Calculated properties

GeRuTe (P2_1/c) was studied in HSE06, where its theoretical min. direct gap equals 1.00 eV, its theoretical band gap including spin-orbit coupling equals 0.79 eV and its theoretical minimum direct band gap with spin-orbit coupling equals 1.01 eV.
TaPo2Cl6 (P-1) was studied in r2SCAN+rVV10, where its theoretical min. direct gap equals 0.29 eV and its theoretical band gap including spin-orbit coupling equals 0.58 eV.
Within GW (G0W0 from r2SCAN), olivine-type Mg2SiS4 is found to have a theoretical min. direct gap of 4.94 eV, a Z factor at the valence band edge of 0.79 and a Z(CBM) of 0.82.
SrBF4Br (Pmn2_1) was studied in HSE06, where its theoretical min. direct gap equals 6.24 eV and its theoretical band gap including spin-orbit coupling equals 6.08 eV.